DFT results

We ran r²SCAN on CuAuTe4 (P2/c) and found that its volume of the conventional unit cell is 331.6 Å³ and its number of formula units Z is 2. We ran r²SCAN on cubic perovskite potassium manganese fluoride (Pm-3m) and found that its unit cell volume is 73.25 Å³, its number of atoms in the cell is 5 and its volume per atom is 14.65 Å³. We ran GGA-PBEsol on orthorhombic WIr<sub>2</sub>Co (Amm2) and found that its volume of the unit cell is 214.7 Å³, its number of formula units Z is 4 and its volume per atom is 13.42 Å³. When tetragonal Zr<sub>3</sub>Nb<sub>2</sub>C<sub>5</sub> (I4/mmm) is calculated with r²SCAN, the unit cell volume (Z = 2) is 247.2 Å³. We ran LAK on anti-NiAs-type chromium monohydride and found that its unit-cell volume is 33.52 Å³ and its number of formula units Z is 2. We ran r²SCAN on stannite Cu2ZnGeS4 (I-42m) and found that its volume of the conventional unit cell is 296.3 Å³ and its number of formula units Z is 2. When Pb2SSe (R-3m) is calculated with MACE-MPA-0 (machine-learned potential), the volume of the conventional unit cell (hexagonal axes) is 344.6 Å³ and the number of formula units Z is 3. We ran GGA-PBEsol on Ca4Si2Se7S (Pm) and found that its volume of the unit cell is 344.5 Å³, its number of atoms in the cell is 14 and its volume per atom is 24.61 Å³. We ran PET-MAD-S 1.6 (machine-learned potential) on orthorhombic ordered In<sub>0.25</sub>Al<sub>0.75</sub>As<sub>0.25</sub>Sb<sub>0.75</sub> (Amm2) and found that its cell volume is 466.3 Å³ and its number of atoms in the cell is 16. When Sn (I-43d) is calculated with r²SCAN (remark: doubtful), the conventional cell volume is 331.6 Å³ and the number of atoms in the cell is 12. When cubic Laves phase SrPd2 (Fd-3m) is calculated with r²SCAN, the cell volume V is 487.1 Å³ and the number of atoms in the cell is 24. When HoAs (Fm-3m) is calculated with r²SCAN, the unit cell volume is 192.5 Å³ and the number of atoms in the cell is 8. We ran r2SCAN+U on AgF6Mn (P-1, triclinic) and found that its volume of the unit cell is 101.5 Å³ and its number of atoms in the cell is 8. When hexagonal Zr<sub>5</sub>Pb<sub>3</sub> (P6<sub>3</sub>/mcm) is calculated with r²SCAN, the conventional cell volume (Z = 2) is 377.9 Å³. When Ta8Ru3Zn (P4/mmm) is calculated with r²SCAN, the conventional cell volume is 198.0 Å³, the number of formula units Z is 1 and the volume per atom is 16.50 Å³. When scheelite-type sodium periodate is calculated with r2SCAN+rVV10, the unit cell volume is 324.0 Å³ and the number of atoms in the cell is 24.